Compound & Symmetry & System & Method & Lattice contribution to the thermal conductivity [W/(m K)] & Lattice thermal conductivity without isotope scattering [W/(m K)] & Lattice thermal conductivity at a crystallite size of 100 nm [W/(m K)] & Lattice thermal diffusivity α$_L$ [mm²/s] & Heat capacity at constant volume (C$_v$) [MJ/(m³ K)] & C$_v$-weighted anharmonic phonon linewidth as % of frequency \\
\hline
Mg$_5$Se$_4$S & Immm & calculated at 300 K & DFT (r2SCAN) & 5.7 & 5.8 & 2.9 & 2.9 & 1.95 & 3.3 \\